* monoclinic Zn₂Cd₂Te₃Se [#5]: r2SCAN+rVV10 mean on-site interatomic force constant (IFC) for Cd 81 N/m, mean on-site interatomic force constant (IFC) for Zn 87 N/m, mean on-site interatomic force constant (IFC) for Te 118 N/m, mean on-site interatomic force constant (IFC) for Se 120 N/m
* (100)-oriented tetragonal BeMgSi₂P₄ surface [#82], terminated by 2 P, with MgBeSi₂ beneath: r2SCAN surface formation energy 1.0 J/m2
* Cs16Li16Co7O27(BO3)(O2) [P1]: r2SCAN+U mass per unit volume 4.41 g/cc, energy relative to competing phases 23 meV per atom
* L12 Ni₃Fe [#221]: r2SCAN+DMFT at 600 K with a fixed double counting, paramagnetic, from the conductivity under 0.5 eV ħω_p (DMFT, σ(ω) integrated from 0 to 0.5 eV) 5.14 eV
* trigonal Y₂CF₂ [#164]: rMGGAC calculated E_g (direct) 1.766 eV
* Rb2MoS4 [Pnma], (100) surface, ending in RbS2 over S, half a plane of Mo and Rb: r2SCAN+rVV10 occupied surface-state energy relative to the VBM 0.42 eV, isotropic surface stress f (tensile positive) 0.1 N/m
* cubic perovskite BaCrO3 [Pm-3m]: MACE-MPA-0 (machine-learned potential) (remark: not the ground state) lowest q = 0 optical phonon frequency ν_opt (minus sign if imaginary) 52.08 cm^-1
* Ba2Cu6P3 [P-62m]: r2SCAN plasma energy 2.40 eV, r.m.s. Fermi speed 5.94 ×10⁵ m/s, resistivity–mean free path product (ρλ) 51.7 ×10⁻¹⁶ Ω m², lowest plasma frequency ω_p 1.16 eV, maximum plasma frequency 3.82 eV, figure of merit ρλ along the optimal transport axis 21.2 ×10⁻¹⁶ Ω m²